| compound | symmetry | system | method | remark | result |
|---|---|---|---|---|---|
| monoclinic K3Mg2NpS6 | C2/m, no. 12 | - | DFT-r2SCAN | - | unsigned on-site spin magnetic moment (Np, w/ SOC) 2.19 Bohr magnetons |
| CoV2Se4 | C2/m | (40-1) surface, ending in Co0.5Se0.5 (out of CoSe2) over half a plane of V, half a plane of Se, half a plane of Se, half a plane of V, Co0.5Se1.5 (out of CoSe2) and V, from the bulk band edges | DFT-r2SCAN | - | conduction band minimum below the vacuum level 4.53 eV |
| orthorhombic CuScTiS4 | Imma, no. 74 | - | r2SCAN + SOC | The undoped crystal's own electrons and holes change the coefficient by 10 μV/K or more up to 10²⁰ per cm³ at 300 K, up to 10²⁰ at 600 K and up to 10²⁰ at 900 K, and the second set's often at heavier doping and lower temperature too. Those values hang on the overlap, and on giving electrons and holes the same relaxation time. r2SCAN can close a real gap. HSE06 gives these bands a gap of 0.34 eV | thermopower S (undoped, c direction, 300 K) 27 uV/K; thermopower S (undoped, c direction, 600 K) 93 uV/K; thermopower S (undoped, c direction, 900 K) 116 uV/K |
| Ba2PtGe | Amm2 | - | DFT-r2SCAN | - | V/N 31.9 Å3/atom |
| tetragonal NbTi2AlB | P4/mmm, no. 123 | - | PET-MAD-S 1.6 (machine-learned potential) | - | V/N 15.7 Å3/atom |
| cubic MgRuPtAl | F-43m, no. 216 | - | DFT-r2SCAN | - | number of 4d electrons per ruthenium atom in filled states 7.8; normalized first moment of the occupied Ru 4d projected density of states about EF -1.74 eV; number of 5d electrons per platinum atom in filled states 9.1; normalized first moment of the occupied Pt 5d projected density of states about EF -3.78 eV; number of 3p electrons per aluminum atom in filled states 2.4; normalized first moment of the occupied Al 3p projected density of states about EF -3.68 eV |
| LiNiAsO4 | Pnma | - | r2SCAN+U | - | V/N 10.6 Å3/atom |
| melt-quenched amorphous B26C48N26 (2.574 g/cm3) | - | - | r2SCAN+rVV10 | a learned potential made the glass | harmonic vibrational heat capacity per unit mass at 500 K 1.29 J/(g K); harmonic vibrational heat capacity per unit mass at 600 K 1.45 J/(g K) |
| trigonal Cu2GaAlO4 | P-3m1, no. 164 | point defect Si_Al, Δμ at the growth limit of lowest defect ΔHf | r2SCAN with HSE06 band edges | - | ΔHf (EF = E_VBM + Eg/2) 1.96 eV |
| tetragonal La2Cu2O2TeS | P4mm, no. 99 | - | DFT-r2SCAN | - | average Bader volume per La atom 19.5 Å3; average Bader volume per Cu atom 13.7 Å3; average Bader volume per O atom 13.2 Å3; average Bader volume per Te atom 33.5 Å3; average Bader volume per S atom 23.1 Å3 |
| rhombohedral ZnAl2SnO6 | R3, no. 146 | - | DFT-r2SCAN | - | harmonic mean of the directional hole effective masses 2.016 m₀ |
| orthorhombic Y2Au2Si3 | Cmcm, no. 63 | - | DFT-r2SCAN | - | Drude plasma frequency 2.85 eV; root-mean-square Fermi velocity 4.75 ×10⁵ m/s; ρ0λ product 31.1 ×10⁻¹⁶ Ω m²; minimum plasma frequency 2.00 eV; max. plasma freq. 3.36 eV; resistivity × MFP along the best axis 24.2 ×10⁻¹⁶ Ω m² |